DFT results

DFT-LDA run on Hf3VS4Se4 (#6) finished: magnetization M = 0.09 μ_B/atom